Calculated properties

crystal	symmetry	system	theory	remark	VBM depth below vacuum [eV]	experiment
orthorhombic magnesium heptaboride (MgB7)	Imma, no. 74	(011) surface plane, terminated by 2 B over MgB2, from the bulk band edges	r²SCAN	-	5.4	-
GaAl3O6	P-1	(100) surface, ending in 2 O over 2 Al, from the bulk band edges	HSE	-	9.2	-
2H-gallium(III) arsenide	-	(10-10) surface plane, terminated by GaAs over GaAs, from the bulk band edges	r²SCAN	-	5.0	GaAs (F-43m): surface ionisation energy = 5.4 eV
tetragonal Al2PtMn4B4O12	I-42m, no. 121	(110) surface plane	r²SCAN+U	-	4.6	-
PbIn2S4	Pnma	(001) surface, ending in S over PbS, from the bulk band edges	r²SCAN	-	6.1	-
orthorhombic HgBa2S3	Pnma, no. 62	(101) surface plane, terminated by Hg over 2 S, from the bulk band edges	HSE	-	5.8	-
MgNi4O8	R-3m	(10-14) surface, ending in half a plane of Ni over 2 O, from the bulk band edges	HSE	-	7.5	-
barite-type lead(II) sulfate	-	(101) surface plane, terminated by Pb over 2 O, from the bulk band edges	r²SCAN	-	6.7	-
monoclinic Ge4SeS3	Pm, no. 6	(001) surface plane, terminated by S over Ge, Ge, S and Se, from the bulk band edges	HSE	-	5.1	-
InGaPAs	Pmm2	(010) surface, 14.2 Å film	HISS	-	5.5	-
monoclinic AlLiNa2F6	P21/c, no. 14	(001) surface plane, terminated by F over 2 Na, from the bulk band edges	HSE	-	9.1	-
orthorhombic Al2Cs2As2O7	Imm2, no. 44	(010) surface plane, terminated by Cs2O over AlO, from the bulk band edges	HSE	-	4.5	-
tetragonal BiAgBa	P4/nmm, no. 129	(100) surface plane, slab thickness = 12.4 Å	mTASK	-	2.6	-
hexagonal Ba3CoC3N3	P63/m, no. 176	(10-10) surface plane, terminated by N over Ba, from the bulk band edges	r²SCAN	-	1.9	-
trigonal SbTeCl	P3m1, no. 156	nanosheet, layer number N = 1	PBEsol+D3(BJ)	doubtful	6.5	-
CaMn2Bi2	P21/m	(001) surface, ending in Bi over Mn, from the bulk band edges	HSE	-	4.5	-
perovskite GaYO3	Pnma, no. 62	(100) surface plane, slab thickness = 8.3 Å	r²SCAN	-	6.4	-
scheelite zirconium germanate	-	(101) surface plane, terminated by ZrO over O, from the bulk band edges	r²SCAN	-	6.8	-
monoclinic Os2La3O10	C2/m, no. 12	(111) surface plane, terminated by a half layer of O over O, La, OsO, O and O, from the bulk band edges	r²SCAN	-	5.0	-
tetragonal FeSr2O3F	P4/nmm, no. 129	(001) surface plane, terminated by F over Sr, from the bulk band edges	HSE	-	4.6	-
monoclinic Al4Y2Sr6O15	C2, no. 5	(001) surface plane, terminated by SrO over Sr, from the bulk band edges	r²SCAN	-	4.4	-
orthorhombic dicalcium plumbide (Ca2Pb)	Pnma, no. 62	(100) surface plane, slab thickness = 7.4 Å	GGA-PBEsol	-	2.9	-
orthorhombic CrAlMgO4	Imma, no. 74	(001) surface plane, terminated by a half layer of Al2O4 over Mg, from the bulk band edges	r²SCAN+U	-	7.4	-
monoclinic ScSe2	C2/m, no. 12	(20-1) surface plane, terminated by Se over ScSe, from the bulk band edges	HSE	-	5.7	-